[r²SCAN+rVV10] Cs2AgRuCl6 (space group Fm-3m): n(Cl 3p) per atom summed over filled states = 5.5, centre of gravity of the occupied Cl 3p states with respect to the top of the valence band = -3.20 eV
[r²SCAN+rVV10] Ba6Se3SCl2 (space group C2/m, no. 12): n(Ba 5p) per atom summed over filled states = 6.0, barycentre of the filled part of the Ba 5p band referenced to the Fermi energy = -14.82 eV, n(Se 4p) per atom summed over filled states = 5.4, barycentre of the filled part of the Se 4p band referenced to the Fermi energy = -3.83 eV, n(S 3p) per atom summed over filled states = 5.4, barycentre of the filled part of the S 3p band referenced to the Fermi energy = -3.97 eV
[r²SCAN+rVV10] C4H10N12O2 (space group Cc, no. 9): n(N 2p) per atom summed over filled states = 3.4, centre of gravity of the occupied N 2p states with respect to the top of the valence band = -4.79 eV
[DFT-r2SCAN] MgPdCm2O6 (space group P2_1/c, no. 14): n(Pd 4d) per atom summed over filled states = 7.9, centre of gravity of the occupied Pd 4d states with respect to the top of the valence band = -3.97 eV, Cm 6d orbital occupancy per atom = 1.2, mean energy of filled Cm 6d states referenced to the top of the valence band = -3.23 eV, Cm 5f orbital occupancy per atom = 7.1, mean energy of filled Cm 5f states referenced to the top of the valence band = -0.83 eV
[DFT-r2SCAN] Sn2PtFeTa2 (space group I-42d, no. 122): n(Sn 5s) per atom summed over filled states = 1.3, centre of gravity of the occupied Sn 5s states with respect to the top of the valence band = -8.06 eV, n(Sn 5p) per atom summed over filled states = 3.0, centre of gravity of the occupied Sn 5p states with respect to the top of the valence band = -3.17 eV
[DFT-r2SCAN] KBiP2S6 (space group P21): n(K 3p) per atom summed over filled states = 6.0, centre of gravity of the occupied K 3p states with respect to the top of the valence band = -12.54 eV, n(Bi 6s) per atom summed over filled states = 2.0, centre of gravity of the occupied Bi 6s states with respect to the top of the valence band = -9.92 eV, n(Bi 6p) per atom summed over filled states = 2.1, n(P 3p) per atom summed over filled states = 2.9
[DFT-r2SCAN] In2Mg2Ca2N (space group I4_1/amd, no. 141): n(In 5s) per atom summed over filled states = 1.4, barycentre of the filled part of the In 5s band referenced to the Fermi energy = -5.57 eV, n(In 5p) per atom summed over filled states = 3.1, barycentre of the filled part of the In 5p band referenced to the Fermi energy = -2.22 eV, n(N 2p) per atom summed over filled states = 4.9, barycentre of the filled part of the N 2p band referenced to the Fermi energy = -2.80 eV
[DFT-r2SCAN] FeSc3 (space group Pnma, no. 62): n(Sc 3d) per atom summed over filled states = 1.9, barycentre of the filled part of the Sc 3d band referenced to the Fermi energy = -1.24 eV, n(Fe 3d) per atom summed over filled states = 6.9, barycentre of the filled part of the Fe 3d band referenced to the Fermi energy = -2.07 eV